PBEsol+DMFT predicts that Zr2Co2Cu intermetallic (Immm, No. 71) has a coefficient of the T-linear term in the electronic heat capacity of 11.235 mJ/(mol K²).
PBEsol+DMFT predicts that Ti5Fe4Ni intermetallic (P4/mmm, No. 123) has a coefficient of the T-linear term in the electronic heat capacity of 29.77 mJ/(mol K²).
PBEsol+DMFT gives RuCoAl intermetallic (Cmcm, No. 63) ((001) in-plane biaxial strain of +0.8%) a coefficient of the T-linear term in the electronic heat capacity of 47.34 mJ/(mol K²).
PBEsol+DMFT predicts that the vanadium iridium germanide VIr4Ge3 (I4/mmm, No. 139) has a coefficient of the T-linear term in the electronic heat capacity of 49.472 mJ/(mol K²).
PBEsol+DMFT gives a (1 0 0)-oriented surface of hafnium titanium carbide HfTi2C (Cmmm, No. 65) (4.6 Å thick) a coefficient of the T-linear term in the electronic heat capacity of 15.780 mJ/(mol K²).
PBEsol+DMFT predicts that WMo2 intermetallic (Fmmm, No. 69) (same cell size and shape as NbMo2) has a coefficient of the T-linear term in the electronic heat capacity of 4.266 mJ/(mol K²).
PBEsol+DMFT gives VPd2Ag intermetallic (P4/mmm, No. 123) a coefficient of the T-linear term in the electronic heat capacity of 12.428 mJ/(mol K²).
PBEsol+DMFT gives Ru5CoNi2 intermetallic (I4/mmm, No. 139) (under 8 GPa) a coefficient of the T-linear term in the electronic heat capacity of 56.216 mJ/(mol K²).
PBEsol+DMFT predicts that Co3Ni2 intermetallic (P4/mmm, No. 123) has a coefficient of the T-linear term in the electronic heat capacity of 96.00 mJ/(mol K²).
PBEsol+DMFT predicts that the titanium iron nitride Ti2FeN (P63/mmc, No. 194) (same cell size and shape as Hf2FeN) has a coefficient of the T-linear term in the electronic heat capacity of 22.528 mJ/(mol K²).
PBEsol+DMFT predicts that Ni3P2 (P-4m2) (+3% uniaxial strain along [100]) has a coefficient of the T-linear term in the electronic heat capacity of 9.800 mJ/(mol K²).
PBEsol+DMFT gives the scandium hafnium titanium carbide ScHf2TiC4 (P2/m, No. 10) a coefficient of the T-linear term in the electronic heat capacity of 5.416 mJ/(mol K²).
PBEsol+DMFT gives Rh2Ni3 intermetallic (Immm, No. 71) ((100) in-plane biaxial strain of -0.5%) a coefficient of the T-linear term in the electronic heat capacity of 36.050 mJ/(mol K²).
PBEsol+DMFT gives V2Sn intermetallic (I4/mmm, No. 139) ((001) in-plane biaxial strain of +3%) a coefficient of the T-linear term in the electronic heat capacity of 6.333 mJ/(mol K²).
PBEsol+DMFT gives Pd5SiAs (P4/mmm, No. 123) a coefficient of the T-linear term in the electronic heat capacity of 6.839 mJ/(mol K²).
PBEsol+DMFT predicts that AlB2-type CrB2 (biaxially strained by +2% in the (0001) plane, cell otherwise fixed) has a coefficient of the T-linear term in the electronic heat capacity of 14.832 mJ/(mol K²). Measurements on unstrained CrB2 (P6/mmm) find a Sommerfeld coefficient of 13.59 mJ/(mol K²).